First-principles data

Crystal, Space group, System, Method, Remark, Result
MoIr in contact with GaN(000-1), -, -, r²SCAN, -, areal energy density of the interface 2.23 J/m²
Al3P2As, P-4m2, -, r²SCAN, -, me* 0.31 m_0
Mn6O, P-31m, -, PET-OMat-S (machine-learned potential), doubtful: it relaxed to a cell whose proportions differ from the given one's by over 8%, bulk modulus B 57 GPa
Rh2In3, P-3m1, -0.8% uniaxial strain along [0001], HSE, -, average volume per atom 19.0 Å³/atom
Pb7Fe7F34, P-1, -, HSE, -, calculated Eg^dir 1.65 eV; bandgap calculated with spin–orbit coupling (SOC) 1.59 eV
ordered Mg0.25Cd0.75S0.5Te0.5, Cm, -, r²SCAN, -, average volume per atom 29.2 Å³/atom
C8H6Br2O2, P2_1/c, -, r²SCAN+rVV10, -, energy separation ΔE to the next valence band 0.00 eV
C12H6N4, C2/c, -, r²SCAN+rVV10, -, E above hull 369 meV per atom; crystal binding energy relative to isolated atoms 5.49 eV/atom; density 1.47 g/cm3